{"compound": "CuInSeS", "space_group": "I2₁2₁2₁, no. 24", "method": "r²SCANh", "volume of the conventional unit cell [Å³]": 364.5, "number of formula units Z": 4, "volume per atom [Å³]": 22.78}
{"compound": "FePt₂Ni", "space_group": "Pmmm, no. 47", "method": "PET-OMat-S (machine-learned potential)", "volume of the conventional unit cell [Å³]": 52.65, "number of atoms in the cell": 4}
{"compound": "PdTaBO₆", "space_group": "P2/c, no. 13", "method": "DFT-r2SCAN", "conventional cell volume (Z = 8) [Å³]": 727.9}
{"compound": "In₅BiSe", "space_group": "P321, no. 150", "method": "r²SCAN+rVV10", "unit cell volume [Å³]": 1226, "number of atoms in the cell": 42, "volume per atom [Å³]": 29.18}
{"compound": "Cs₄SmTb₃Se₈", "space_group": "R3̄m, no. 166", "method": "r²SCAN+rVV10", "cell volume (hexagonal axes) [Å³]": 1554, "number of atoms in the cell": 48}
{"compound": "Bi₂WO₆", "space_group": "Pca2₁, no. 29", "method": "optB86b-vdW", "cell volume (Z = 4) [Å³]": 492.1}
{"compound": "Cr2CAs", "space_group": "P63/mmc", "method": "DFT-r2SCAN", "conventional cell volume (8 atoms) [Å³]": 95.52}
{"compound": "Nb₉AuIn", "space_group": "R3m, no. 160", "method": "DFT-PBEsol", "cell volume V (hexagonal axes) [Å³]": 585.4, "number of atoms in the cell": 33}
{"compound": "WC-type TaN", "method": "AM05", "volume of the conventional unit cell (Z = 1) [Å³]": 21.23}
{"compound": "LaAl₂Ge₂", "space_group": "P3̄m1, no. 164", "method": "DFT-PBE", "unit cell volume [Å³]": 115.1, "number of formula units Z": 1}
{"compound": "Co₃Ga", "space_group": "P4/mmm, no. 123", "method": "DFT-r2SCAN", "unit cell volume (Z = 1) [Å³]": 45.92}
{"compound": "half-Heusler TiIrSb", "space_group": "F-43m", "method": "DFT-r2SCAN", "unit cell volume (12 atoms) [Å³]": 231.4}
{"compound": "ScHf₄Ti", "space_group": "Amm2, no. 38", "method": "PET-OMAD-S (machine-learned potential)", "volume of the unit cell [Å³]": 252.0, "number of atoms in the cell": 12}
{"compound": "YCrUO₆", "space_group": "P3̄1c, no. 163", "method": "r²SCAN+U", "unit-cell volume (Z = 2) [Å³]": 237.2, "volume per atom [Å³]": 13.18}
{"compound": "CdIn2Se2Te2", "space_group": "Aem2", "method": "DFT-PBE", "volume of the unit cell (28 atoms) [Å³]": 950.9, "volume per atom [Å³]": 33.96}
{"compound": "LiPd", "space_group": "P6̄m2, no. 187", "method": "SevenNet-l3i5 (machine-learned potential)", "volume of the unit cell [Å³]": 28.48, "number of atoms in the cell": 2, "volume per atom [Å³]": 14.24}